r²SCAN+rVV10 gives K2PbZn2Se4 (C2/m) a Zn–Se nearest-neighbor distance of 2.39 angstrom, a Pb–Se nearest-neighbor distance of 3.03 angstrom and a K–Se nearest-neighbor distance of 3.36 angstrom.

r2SCAN predicts that AgAuNb2Se4 (P-3m1) has an Au–Se nearest-neighbor distance of 2.44 angstrom, an Ag–Se nearest-neighbor distance of 2.51 angstrom and a Nb–Se nearest-neighbor distance of 2.59 angstrom.

r2SCAN predicts that LaRhAl3 (I4mm) has a Rh–Al nearest-neighbor distance of 2.46 angstrom and a La–Al nearest-neighbor distance of 3.21 angstrom.

r²SCAN+rVV10 predicts that Y2Se (P-3m1) has an Y–Se nearest-neighbor distance of 2.88 angstrom.